Calculated properties

When Sn2Si7C3 (Cm, #8) is calculated with GGA-PBEsol, the volume of the unit cell is 390.5 Å³ and the number of formula units Z is 2.